Calculated properties

HISS+SOC run on Pb4Sb6S13 [P1], at 0.5 GPa finished: calculated bandgap energy = 1.7 eV
r2SCAN meta-GGA run on hexagonal Ba5In5Sn [P-6m2, No. 187], Mössbauer hyperfine parameters of 119Sn finished: Sn isomer shift δ (vs. CaSnO3 or SnO2) = 2.02 mm/s, ΔEQ(Sn) = 0.01 mm/s
r2SCAN meta-GGA run on hexagonal Be3N2, (0001) plane strained biaxially by +2.4% finished: min. optical phonon freq. at Γ (imag. as negative) = 199.5 cm⁻¹
r²SCAN+SOC run on rhombohedral Cd4TeS3 [R3m, No. 160] (remark: The undoped crystal's own electrons and holes change the coefficient by 10 μV/K or more up to 10¹⁹ per cm³ at 300 K, up to 10¹⁹ at 600 K and up to 10²⁰ at 900 K, and the second set's often at heavier doping and lower temperature too. Those values, of which some even have their sign reversed, hang on the gap, and on giving electrons and holes the same relaxation time. r2SCAN usually makes a gap too narrow. HSE06 gives these bands a gap of 0.37 eV) finished: a-axis Seebeck coefficient αa (undoped, T = 600 K) = 0 μV K⁻¹, a-axis Seebeck coefficient αa (undoped, T = 900 K) = -14 μV K⁻¹, c-axis Seebeck coefficient αc (undoped, T = 300 K) = -187 μV K⁻¹, c-axis Seebeck coefficient αc (undoped, T = 600 K) = -191 μV K⁻¹, c-axis Seebeck coefficient αc (undoped, T = 900 K) = -191 μV K⁻¹
r2SCAN meta-GGA run on Rb2CuRhF6 [Fm-3m] finished: volume per atom = 14 Å³ per atom
r²SCAN+rVV10 with HSE06 band edges run on Rb2O(111)/Sr2PdO3(001) finished: valence band offset ΔEv (positive if lower in Sr2PdO3) = 0.81 eV, conduction band offset ΔEc (positive if lower in Sr2PdO3) = 1.53 eV
rVV10 run on η-Ti4Ni2O finished: E_f = -1.1 eV atom⁻¹
r²SCAN+rVV10 run on tetragonal EuPb2Bi [P4/mmm, No. 123] finished: electronic density of states N(EF) with SO coupling = 0.67 per eV per atom